Computed values

Task: estimate the r²SCAN+rVV10 result for tetragonal Cl1 Cu1 Te1 in P4122.
Answer: unit cell volume (Z = 4) 304.7 Å³

Task: estimate the vdW-DF3-opt2 result for monoclinic Zr2PtGe2 (zirconium platinum germanide) in C2/m.
Answer: unit cell volume 359.8 Å³ and number of atoms in the cell 20

Q: What does PET-OMat-S (machine-learned potential) give for orthorhombic Ru-Co-Pt-Al compound RuCo2Pt2Al5 in Amm2?
A: The conventional cell volume (Z = 2) is 265.3 Å³.

Task: estimate the MACE-MPA-0 (machine-learned potential) result for trigonal Ba3CaRu2S9 (barium calcium ruthenium sulfide) in P-3m1.
Answer: volume of the conventional unit cell (15 atoms) 365.5 Å³ and volume per atom 24.36 Å³

Q: What does r²SCAN+rVV10 give for monoclinic BeGaReO6 (beryllium gallium rhenium oxide) in P21?
A: The cell volume V is 237.8 Å³ and the number of formula units Z is 2.

Q: What does optB86b-vdW give for trigonal Cs2O (cesium oxide) in P-3m1?
A: The unit cell volume (Z = 1) is 98.55 Å³.

Task: estimate the r²SCAN+D4 result for orthorhombic C1 O5 Y2 in Cmcm.
Answer: unit cell volume 385.3 Å³ and number of formula units Z 4

Task: estimate the r²SCAN result for monoclinic Ta5NbC3 (tantalum niobium carbide) in Cm.
Answer: unit cell volume 249.4 Å³, number of atoms in the cell 18 and volume per atom 13.85 Å³

Task: estimate the MS-PBEl result for orthorhombic VB4 (vanadium boride) in Immm.
Answer: unit-cell volume 78.85 Å³ and number of formula units Z 2

Task: estimate the r²SCAN result for cubic perovskite KMnF3.
Answer: volume of the conventional unit cell 73.40 Å³ and number of atoms in the cell 5

Task: estimate the PET-OMat-S (machine-learned potential) result for orthorhombic Zr-Al compound Zr3Al4 in Immm.
Answer: volume of the unit cell 267.6 Å³ and number of formula units Z 2

Q: What does PBEsol give for In2Sc3GaN6 in Cm?
A: The conventional cell volume is 338.0 Å³ and the number of atoms in the cell is 24.

Task: estimate the LDA result for cubic BaF2.
Answer: unit-cell volume 222.6 Å³ and number of formula units Z 4

Q: What does PBEsol give for Co3Fe in Pm-3m?
A: The unit cell volume (4 atoms) is 42.39 Å³ and the volume per atom is 10.60 Å³.

Task: estimate the r²SCAN result for rhombohedral Ag6ScF12 (silver scandium fluoride) in R-3.
Answer: cell volume (hexagonal axes) 839.6 Å³ and number of formula units Z 3

Q: What does r²SCAN give for triclinic Mg5Nb4O15 (magnesium niobium oxide) in P1?
A: The volume of the unit cell is 263.5 Å³ and the number of formula units Z is 1.

Q: What does r²SCAN give for rhombohedral As4 B4 Ga3 Sb3 in R3m?
A: The unit cell volume (hexagonal axes, 42 atoms) is 814.3 Å³.

Q: What does r²SCAN give for orthorhombic Ba1 Sb1 Te3 in P212121?
A: The volume of the unit cell is 1474 Å³ and the number of formula units Z is 8.

Task: estimate the r²SCAN+rVV10 result for monoclinic At1 Br4 Rb1 in C2/c.
Answer: cell volume 871.4 Å³ and number of formula units Z 4

Q: What does SCAN give for orthorhombic LiSi (lithium silicide) in Immm?
A: The unit cell volume (8 atoms) is 151.7 Å³.

Q: What does r²SCAN give for hexagonal Mo-Cu-Ni compound Mo2Cu3Ni3 in P-6m2?
A: The cell volume is 97.13 Å³ and the number of formula units Z is 1.

Task: estimate the r²SCAN+rVV10 result for monoclinic SrSn3Se4 (strontium tin selenide) in Pm.
Answer: volume of the unit cell 222.8 Å³ and number of formula units Z 1

Task: estimate the PET-OMat-S (machine-learned potential) result for wulfenite (PbMoO4) in I41/a.
Answer: unit cell volume (Z = 4) 372.3 Å³

Q: What does PBEsol give for hexagonal ZnTe (zinc telluride) in P63mc?
A: The conventional cell volume is 332.8 Å³, the number of formula units Z is 6 and the volume per atom is 27.73 Å³.

Q: What does HSE06 give for monoclinic NaYO2 (sodium yttrium oxide) in C2/c?
A: The unit cell volume is 434.9 Å³, the number of atoms in the cell is 32 and the volume per atom is 13.59 Å³.

Task: estimate the r²SCAN result for NaInTe2 in I4/mcm.
Answer: cell volume (Z = 4) 506.1 Å³ and volume per atom 31.63 Å³

Q: What does PBEsol give for tetragonal AgF2 (silver fluoride) in I4/mcm?
A: The cell volume V is 329.0 Å³ and the number of formula units Z is 8.

Q: What does r²SCAN give for monoclinic Tl2Ce4O11 (thallium cerium oxide) in P21/c?
A: The unit cell volume (68 atoms) is 958.8 Å³.

Q: What does r²SCAN give for K2PtTe2 in Immm?
A: The volume of the unit cell (Z = 2) is 326.3 Å³ and the volume per atom is 32.63 Å³.

Q: What does r²SCAN give for Li2SiAs2 in Ibam?
A: The unit-cell volume is 400.6 Å³ and the number of atoms in the cell is 20.

Q: What does HSE06+D3 give for monoclinic Cu2 Ge1 S2 Te2 Zn1 in C2?
A: The cell volume is 348.0 Å³ and the number of formula units Z is 2.

Q: What does PBE give for SnSi3C2Ge2 in Cm?
A: The cell volume is 269.8 Å³, the number of formula units Z is 2 and the volume per atom is 16.86 Å³.